With r2SCAN+rVV10, we obtain for intermetallic Li₄Ba₃Bi₄ (space group Immm) a bulk modulus B_0 of 32 GPa.
With r2SCAN+U, we obtain for Fe(PO4)F (space group C2/c) a single-crystal elastic constant C11 of 124 GPa, a single-crystal elastic constant C12 of 8.1 GPa, a single-crystal elastic constant C13 of 46.0 GPa, a single-crystal elastic constant C22 of 18.4 GPa, a single-crystal elastic constant C23 of 2.8 GPa and a single-crystal elastic constant C33 of 130 GPa.
Calculations on Cu₁₁V₄O₁₆ (copper vanadium oxide) (space group P4̄m2) (double counting: following, bands: pbesol, kelvin: 600) with PBEsol+DMFT at 600 K, paramagnetic yield a DMFT-calculated electronic gap of the paramagnet of 0.0 eV, a DMFT mass enhancement 1/Z of 1.00, a DMFT electronic specific heat coefficient per formula unit of 54.1 mJ/(mol K²), a largest long-lived local moment along one axis in paramagnetic DMFT of 0.05 μB and a largest DMFT instantaneous local moment m_inst along the spin quantisation axis of 1.60 μB.
Calculations on CsMg₄PAs₂ (space group P4/mmm) with HSE06 yield a lowest optical-branch frequency at the BZ center (negative for an imaginary mode) of 38.67 cm^-1.